Calculated properties

MoPt₃NiSi₇ (space group Pmm2, No. 25) was studied in PET-OMat-S (machine-learned potential), where its volume of the conventional unit cell (Z = 1) equals 190.0 Å³.
Within MS-PBEl, CrNiSn (space group F-43m) (remark: not the ground state; doubtful) is found to have a volume of the unit cell (12 atoms) of 204.6 Å³.
rock-salt YBi (space group Fm-3m) was studied in DFT-PBEsol, where its unit cell volume equals 242.5 Å³, its number of formula units Z equals 4 and its volume per atom equals 30.31 Å³.
InGaSb₂ (space group P3m1, No. 156) was studied in SevenNet-l3i5 (machine-learned potential), where its unit cell volume (4 atoms) equals 132.9 Å³.
CsLiCu2Cl4 (space group I222) was studied in r2SCAN+rVV10, where its unit-cell volume equals 425.4 Å³ and its number of formula units Z equals 2.
Within DFT-r2SCAN, FeSb₂ (space group I4/mcm, No. 140) is found to have a unit cell volume of 246.2 Å³ and a number of formula units Z of 4.
Within DFT (LDA), AuScSTe (space group R3m, No. 160) is found to have a conventional cell volume (hexagonal axes) of 297.4 Å³ and a number of formula units Z of 3.
MgScSn₂ (space group P4/mmm, No. 123) was studied in HISS, where its unit cell volume (Z = 1) equals 90.20 Å³.
Zr₂BiSb₃ (space group Fmm2, No. 42) was studied in DFT-r2SCAN, where its unit cell volume equals 599.7 Å³, its number of atoms in the cell equals 24 and its volume per atom equals 24.99 Å³.
Within DFT-HSE06, BaRh₂Zn (space group R3̄m, No. 166) is found to have a volume of the unit cell (hexagonal axes, Z = 3) of 281.6 Å³.
Zn7P10 (space group Fdd2) was studied in r2SCAN+rVV10, where its volume of the conventional unit cell equals 2415 Å³ and its number of formula units Z equals 8.
Within SevenNet-l3i5 (machine-learned potential), Ga4PAsSb2 (space group R3m) is found to have a conventional cell volume (hexagonal axes) of 612.2 Å³, a number of atoms in the cell of 24 and a volume per atom of 25.51 Å³.